First-principles data

1. tetragonal Nb₂Cu (P4/nmm, tetragonal): r²SCAN resistivity at 300 K of a square wire 8 nm wide in r2SCAN, with any correction for spin-orbit coupling 35.0 μΩ cm, Drude lifetime of the electrons at 300 K in r2SCAN, with any correction for spin-orbit coupling 7.8 fs, phonon-limited resistivity at 77 K by Ziman's formula in r2SCAN, with any correction for spin-orbit coupling 4.21 μΩ cm, plasma energy in r2SCAN, with any correction for spin-orbit coupling 4.95 eV, rise of the phonon-limited resistivity with temperature at 300 K in r2SCAN, with any correction for spin-orbit coupling 0.359 % per K, ratio of the highest to the lowest resistivity by direction 1.42
2. orthorhombic Ti₄AgIn (Cmmm, orthorhombic): r²SCAN resistivity at 300 K of a square wire 8 nm wide in r2SCAN, with any correction for spin-orbit coupling 57.2 μΩ cm, Drude lifetime of the electrons at 300 K in r2SCAN, with any correction for spin-orbit coupling 13.0 fs, phonon-limited resistivity at 77 K by Ziman's formula in r2SCAN, with any correction for spin-orbit coupling 4.33 μΩ cm, plasma energy in r2SCAN, with any correction for spin-orbit coupling 3.30 eV, rise of the phonon-limited resistivity with temperature at 300 K 0.378 % per K, ratio of the highest to the lowest resistivity by direction in r2SCAN, with any correction for spin-orbit coupling 1.04